Calculated properties

We ran r2SCAN+rVV10 on Ti$_2$AlC(0001) [P6$_3$/mmc] on top of WO$_3$(001) [P4/nmm] and found that its shortest nearest-neighbor distance across the interface is 1.98 Å and its interface dipole Δ is -1.12 eV.
When Zr2TiRh5 (space group Pbam) is calculated with r2SCAN, the cell volume per atom is 15.7 Å^3/atom.
When Si(110) [Fd$\bar{3}$m]/CuGaS$_2$(110) [I$\bar{4}$2d] is calculated with r2SCAN+rVV10 with dielectric-dependent hybrid r2SCAN band edges (remark: not checked against measurements), the E$_v$(film) - E$_v$(substrate) is 0.89 eV and the E$_c$(film) - E$_c$(substrate) is -0.28 eV.
When a (1 0 5)-oriented surface of strontium manganese gallium germanide SrMn$_2$GaGe (space group I4mm, tetragonal) is calculated with r2SCAN, the surface energy is 1.14 J m-2.
We ran r2SCAN on the europium magnesium vanadium oxide Eu$_2$MgVO$_6$ (space group C2/m, monoclinic) and found that its ρλ figure of merit along the worst transport axis is 81.6 ×10⁻¹⁶ Ω m² and its current spin polarization is 100 %.
When PtCo2PdNi4 (space group Pmmm) (+1% uniaxial strain along [100]) is calculated with EAM (force field), the elastic strain energy is 0.325 meV per atom and the applied uniaxial stress (σ > 0 for tension) is 0.911 GPa.
When a substitutional Mg impurity at the Al site in rhombohedral BiAlO$_3$ (space group R3c, rhombohedral) (in the growth that favours it most) is calculated with r2SCAN with HSE06 band edges, the formation energy at the VBM for charge state -1 is 1.93 eV.
We ran MACE-MPA-0 (machine-learned potential) on the iridium bismuth oxide Ir$_2$Bi$_5$O$_{12}$ (space group C2/m, monoclinic) (+1.5% shear strain between [001] and [010]) and found that its elastic strain energy is 0.359 meV per atom and its shearing stress (τ) is 0.510 GPa.
When the Nb-Cr-Pt compound NbCrPt$_6$ (space group P4/mmm, tetragonal) is calculated with PBEsol, the formation energy from the elements is -0.45 eV atom⁻¹.
We ran HSE06 on Cs3CaCd2Br9 (space group P-3m1) and found that its calculated smallest direct band-gap energy E$_g$,dir is 3.30 eV, its calculated SOC-corrected band gap is 3.11 eV and its calculated minimum direct band gap with spin-orbit coupling is 3.15 eV.
We ran r2SCAN on the Ba-In-Ga compound Ba$_2$In$_2$Ga (space group C2/m, monoclinic) and found that its volume-normalized absorption cross section of a small nanosphere in water (400–700 nm) is 19 μm²/μm³ and its volume-normalized absorption cross section of a small nanosphere in water (700–1350 nm) is 6.4 μm²/μm³.
We ran r2SCAN+rVV10 with HSE06 band edges on a substitutional F impurity at the O site in C$_6$H$_3$Cl$_2$OTl (space group P2$_1$/c, monoclinic) and found that its (+/-) CTL above the VBM is 1.80 eV and its (+/-) CTL below the CBM is 1.98 eV.
We ran r2SCAN+rVV10 with HSE06 band edges on a substitutional Mg impurity at the Cu site in rubidium copper tantalum selenide Rb$_2$CuTaSe$_4$ (space group Fddd, orthorhombic) and found that its number of unpaired electrons in the +1 charge state is 0.00, its number of unpaired electrons in the 0 charge state is 1 and its number of unpaired electrons in the -1 charge state is 2.
We ran r2SCAN on the La-Fe-Au compound La$_6$FeAu$_2$ (space group P2$_1$/c, monoclinic) and found that its total magnetic moment per atom is 0.00 μB/atom.
We ran r2SCAN on a (21$\bar{3}$0)-oriented surface of thorium technetium boride ThTc$_3$B$_2$ (space group P6/mmm, hexagonal) and found that its surface energy is 2.23 J m-2.
When the Ir-Rh-Al compound Ir$_3$RhAl$_{12}$ (space group Imm2, orthorhombic) is calculated with PET-MAD-S 1.6 (machine-learned potential), the VRH shear modulus G is 62.21 GPa, the Hill-averaged Young's modulus is 162.2 GPa, the max. Γ phonon freq. (computed cell) is 439.6 cm^-1, the mixing enthalpy with respect to P63/mmc IrAl$_3$ and P63/mmc RhAl$_3$ is 0.103 meV per atom, the isotropic Poisson ratio (VRH) is 0.303 and the isotropic aggregate V$_P$ is 5.689 km s⁻¹.
We ran HSE06 on the (101) surface of PbIn2S4 (space group Pnma) (ending in S over InS, S and PbS, from the bulk band edges) and found that its surface electron affinity χ is 4.70 eV.
When a substitutional Si impurity at the N site in BeCN$_2$ (space group I$\bar{4}$2d, tetragonal) (in equilibrium with the phases into which the crystal would decompose) is calculated with r2SCAN with HSE06 band edges, the formation energy at the VBM for charge state +3 is 2.40 eV, the formation energy at the VBM for charge state +2 is 4.50 eV, the formation energy at the VBM for charge state 0 is 9.28 eV and the formation energy at the VBM for charge state -1 is 13.20 eV.
When the magnesium indium chromium selenide MgInCr$_4$Se$_8$ (space group F$\bar{4}$3m, cubic) is calculated with r2SCAN, the bare plasma frequency ω$_{pl}$ is 1.67 eV, the v$_F$,rms is 2.20 ×10⁵ m/s, the bulk resistivity × electron mean free path is 45.6 ×10⁻¹⁶ Ω m² and the current spin polarization is 44 %.
We ran r2SCAN on the Ag-Au-In compound Ag$_2$Au$_8$In$_3$ (space group C2/m, monoclinic) and found that its absorptive part of the interband relative permittivity at 0.5 eV is 112, its absorptive part of the interband relative permittivity at 0.75 eV is 51, its absorptive part of the interband relative permittivity at 1 eV is 28, its absorptive part of the interband relative permittivity at 1.25 eV is 20, its absorptive part of the interband relative permittivity at 1.5 eV is 18 and its absorptive part of the interband relative permittivity at 2 eV is 11.
When Cd2Zn3S5 (space group Imm2) is calculated with PET-OMAD-S (machine-learned potential), the average lattice thermal conductivity at room temperature is 11.22 W/m·K and the direction-averaged lattice contribution to the thermal conductivity at room temperature with every element isotopically pure is 11.81 W/m·K.
We ran r2SCAN on the thallium magnesium mercury fluoride Tl$_3$MgHg$_2$F$_9$ (space group P$\bar{3}$m1, trigonal) and found that its hole effective mass in the ab plane is 4.2 m_e and its effective mass of holes in the c direction is 13 m_e.
When Mn4ZnGaC2 (space group P-6m2) is calculated with r2SCAN, the total magnetic moment per atom is 0.00 μB/atom.
When orthorhombic InVO$_4$ (-0.8% uniaxial strain along [100]) is calculated with r2SCAN+SOC, the calculated E$_{gap}$ is 3.62 eV.
When the iron selenide Fe$_3$Se$_4$ (space group C2/m, monoclinic) is calculated with r2SCAN, the max. atomic-sphere spin moment m$_s$ is 3.27 μB. In the lab, it shows an ordered moment of 2.27 μB (monoclinic, pseudo NiAs type, powder, for Fe, 4.2 K, Fe(2) site, 4(i), neutron diffraction).
We ran r2SCAN on ZrCo2As2 (space group P4/nmm) (remark: doubtful: it includes the strain energy of another functional's geometry) and found that its formation energy from the elements is -0.54 eV atom⁻¹.
We ran r2SCAN on Sc2WFe5B2 (space group P4/mbm) and found that its total magnetic moment per atom is 0.00 μB/atom.
We ran r2SCAN+SOC on a (10$\bar{1}$0)-oriented surface of La$_3$CSb (space group P6$_3$/mmc, hexagonal) (12.1 Å film) and found that its surface energy is 0.58 J m-2.
When C$_{11}$H$_{24}$N$_2$O$_4$ (space group P1, triclinic) is calculated with r2SCAN+rVV10, the n(N 2p) per atom summed over filled states is 3.9 and the band center ε_2p − E$_{VBM}$ of occupied N states is -6.67 eV.
When Ca4O3F2 (space group C2/m) is calculated with r2SCAN, the electronic band gap at the r2SCAN level without SOC is 4.68 eV.
When KAg2SnCl8 (space group P-1) is calculated with r2SCAN+rVV10, the cell volume per atom is 25.6 Å^3/atom.
We ran HSE06 on thortveitite (Sc$_2$Si$_2$O$_7$) (space group C2/m, monoclinic) and found that its calculated E$_{gap}$ is 6.39 eV.